First-principles data

Q: What does DFT (PBEsol) give for Nb2Co8Ni13B6 [Fm-3m]?
A: The net magnetic moment is 5.13 μB per formula unit.

Task: estimate the r2SCAN meta-GGA result for Cs2MgSi4 [I222].
Answer: net magnetic moment 0.00 μB per formula unit

Task: estimate the OFR2 result for Mn2Ir3Zn [P4/mmm] (remark: not the ground state; doubtful: it relaxed to a cell whose proportions differ from the given one's by over 8%).
Answer: net magnetic moment 5.63 μB per formula unit

Q: What does r2SCAN meta-GGA give for Ti8P9 [P-3m1]?
A: The net magnetic moment is 0.00 μB per formula unit.

Q: What does DFT (PBE) give for ScV2B2O [Cmmm]?
A: The net magnetic moment is 0.00 μB per formula unit.

Q: What does DFT (PBEsol) give for BaTa2Nb5O9 [P4/mmm]?
A: The net magnetic moment is 0.00 μB per formula unit.

Q: What does r2SCAN meta-GGA give for SrZr2N3 [P-3m1]?
A: The net magnetic moment is 0.00 μB per formula unit.

Task: estimate the r2SCAN meta-GGA result for La2CuSn [P2_1/m].
Answer: net magnetic moment 0.95 μB per formula unit

Q: What does r2SCAN meta-GGA give for Li6Nb4Mn5H30 [I4] (remark: the magnetic order is undecided)?
A: The net magnetic moment is 1.00 μB per formula unit.

Task: estimate the r²SCANh result for La3BN4 [R-3c].
Answer: net magnetic moment 0.00 μB per formula unit

Q: What does HSE06 hybrid DFT give for CaGa2S4 [P2_1/c]?
A: The net magnetic moment is 0.00 μB per formula unit.

Task: estimate the PBE+U result for Gd5Cu2Hg [I4/mcm] (remark: another spin order may be lower).
Answer: net magnetic moment 39.42 μB per formula unit

Q: What does r²SCAN+rVV10 give for SrIn2Se2S2 [F222]?
A: The net magnetic moment is 0.00 μB per formula unit.

Q: What does r²SCAN+rVV10 give for Hf2Ge [I4/mcm]?
A: The net magnetic moment is 0.00 μB per formula unit.

Task: estimate the r²SCAN+U result for VB2O5 [C2].
Answer: net magnetic moment 0.00 μB per formula unit

Task: estimate the optB88-vdW result for brownmillerite Ca2Fe2O5 (remark: in its own antiferromagnetic order).
Answer: net magnetic moment 0.00 μB per formula unit

Task: estimate the SOGGA result for Mn2FeCoNi2 [P3m1] (remark: another spin order may be lower).
Answer: net magnetic moment 12.51 μB per formula unit

Task: estimate the optB86b-vdW result for InGaBr2 [Pmma].
Answer: net magnetic moment 0.00 μB per formula unit

Task: estimate the r2SCAN meta-GGA result for Eu2IrPt [Amm2].
Answer: net magnetic moment 13.03 μB per formula unit

Q: What does vdW-DF3-opt2 give for Li2(NH3)Te [C2/m]?
A: The net magnetic moment is 0.00 μB per formula unit.

Q: What does r2SCAN meta-GGA give for EuRhGa2 [Cmcm] (remark: the magnetic order is undecided)?
A: The net magnetic moment is 6.91 μB per formula unit.

Task: estimate the r²SCAN+rVV10 result for BaIn2P2 [P6_3/mmc].
Answer: net magnetic moment 0.00 μB per formula unit

Q: What does r2SCAN meta-GGA give for NaMn2AsO [P4mm]?
A: The net magnetic moment is 0.00 μB per formula unit.

Q: What does r2SCAN meta-GGA give for CaYRh4Sn2 [P4/mmm]?
A: The net magnetic moment is 0.62 μB per formula unit.